Crystal, Space group, System, Method, Remark, Result
LiFeVSe3, No. 11, -, DFT-r2SCAN, -, DOS at E_F 0.12 per eV per atom
Fr3BeCl5, No. 140, -, r2SCAN+rVV10, -, mean Bader effective charge Q_B of Fr 0.88 e; mean Bader effective charge Q_B of Be 1.72 e; mean Bader effective charge Q_B of Cl -0.87 e
La2O2(O2), C2/m, -, DFT-r2SCAN, -, calculated bandgap 3.92 eV
Ba2Ir2Zn3Ga, No. 8, -, DFT-r2SCAN, -, (ρλ)_max (worst transport axis) 32.9 ×10⁻¹⁶ Ω m²
Y4CuTe3, No. 65, -, r2SCAN+rVV10, -, E_f -1.22 eV atom⁻¹
AlGaP2, No. 31, -, DFT-PBEsol, -, maximum phonon frequency at Γ (simulation cell) 455.1 cm⁻¹; AlP–GaP mixing energy (P42/mnm endmembers as reference) 4.084 meV atom⁻¹
LiVO3, P21/c, -, DFT-r2SCAN, -, K_0 46 GPa
CdIn2S4, P-42m, -, DFT (LDA), -, E_f -0.67 eV atom⁻¹
Ti2Rh2SbAs, No. 6, "rhodium-site vacancy, Wyckoff position 1a (0.24, 0, 1.0)", r2SCAN with HSE06 band edges, further charges may be stable, unpaired electron number in the q = +1 state 0.00; unpaired electron number in the q = 0 state 1; unpaired electron number in the q = -1 state 2
NaPa2Cl11, No. 72, -, r2SCAN+rVV10, -, V_zz at the Na nucleus 1.14 ×10²¹ V/m²; (V_xx − V_yy)/V_zz at the Na site 0.80; absolute value of eQV_zz/h at the sodium nucleus 2.87 MHz; highest-frequency Na NQR line 1.58 MHz; V_zz at the Pa nucleus 20.3 ×10²¹ V/m²; (V_xx − V_yy)/V_zz at the Pa site 0.19
KTl2USe4, P2/m, -, r2SCAN+rVV10, -, electron effective mass m* 7.90 m0
Ag15InAl16Se24S8, No. 1, -, r2SCANh, -, calculated band gap in the presence of spin-orbit coupling 1.40 eV; volumetric mass density 4.70 g/cm3; E_hull (compound itself excluded from the hull) 51 meV atom⁻¹